NbO(PO4) in Pnma was studied in r2SCAN meta-GGA, where its shortest P–O bond length equals 1.53 angstrom and its shortest Nb–O bond length equals 1.78 angstrom.
CsY(SeO3)2 in Pa-3 was studied in r2SCAN meta-GGA, where its shortest Se–O bond length equals 1.70 angstrom, its shortest Y–O bond length equals 2.26 angstrom and its shortest Cs–O bond length equals 3.26 angstrom.
ZrNF in R-3m was studied in r2SCAN meta-GGA, where its shortest Zr–N bond length equals 2.14 angstrom and its shortest Zr–F bond length equals 2.41 angstrom.
NiFe2(PO4)2 in P2_1/c was studied in r2SCAN+U, where its shortest P–O bond length equals 1.53 angstrom, its shortest Fe–O bond length equals 2.05 angstrom and its shortest Ni–O bond length equals 2.08 angstrom.
Within r2SCAN meta-GGA, Ba3HfSn2O9 in P-3m1 is found to have a shortest Sn–O bond length of 2.06 angstrom, a shortest Hf–O bond length of 2.08 angstrom and a shortest Ba–O bond length of 2.91 angstrom.
BaCa2Ag2 in Cmc2_1 was studied in r2SCAN meta-GGA, where its nearest-neighbour spacing d(Ag–Ag) equals 3.03 angstrom, its shortest Ca–Ag bond length equals 3.03 angstrom and its shortest Ba–Ag bond length equals 3.63 angstrom.
SrRu2B2 in I4/mmm was studied in r2SCAN meta-GGA, where its shortest Ru–B bond length equals 2.09 angstrom and its shortest Sr–B bond length equals 3.20 angstrom.
Tl2MgV3F12 in C2/m was studied in r2SCAN+U, where its shortest V–F bond length equals 1.91 angstrom, its shortest Mg–F bond length equals 1.97 angstrom and its shortest Tl–F bond length equals 2.79 angstrom.
CaNiZnSi2 in I-4m2 was studied in r2SCAN meta-GGA, where its nearest-neighbour spacing d(Si–Si) equals 2.38 angstrom, its shortest Ni–Si bond length equals 2.40 angstrom, its shortest Zn–Si bond length equals 2.40 angstrom and its shortest Ca–Si bond length equals 3.07 angstrom.
Within r2SCAN+U, ZnCr2O6 in C2/m is found to have a shortest Cr–O bond length of 1.60 angstrom and a shortest Zn–O bond length of 2.05 angstrom.
CoPd5 in P-62m was studied in r2SCAN meta-GGA, where its nearest-neighbour spacing d(Pd–Pd) equals 2.67 angstrom and its shortest Co–Pd bond length equals 2.72 angstrom.
Within r2SCAN+rVV10, FrGdSe2 in R-3m is found to have a shortest Gd–Se bond length of 2.92 angstrom and a shortest Fr–Se bond length of 3.64 angstrom.